## W5Si (P4/nmm)
r2SCAN meta-GGA results
magnetic moment per formula unit: 0.00 μB

## Pt2CuSi4 (R-3m)
r2SCAN meta-GGA results
magnetic moment: 0.00 μB per formula unit

## K2Cr3SbO8 (P-1)
r²SCAN+U results
net magnetic moment: 0.00 μB per formula unit

## Zn2TiON2 (Cmc21)
r2SCAN meta-GGA results
net moment: 0.00 μB/formula unit

## RuCo3Ag (R3m)
DFT-LDA results
remark: another spin order may be lower
magnetic moment: 4.72 μB per formula unit

## Y3MnAl3Si2 (P-62m)
DFT-LDA results
remark: not the ground state
magnetic moment: 1.69 μB/formula unit

## Cu24Ti4Mo3ReSe32 (I-42m)
r2SCAN meta-GGA results
remark: the magnetic order is undecided
magnetic moment: 1.24 μB/formula unit

## Fe2PtNi (R-3m)
r2SCAN meta-GGA results
remark: another spin order may be lower
total spin moment per formula unit: 6.90 μB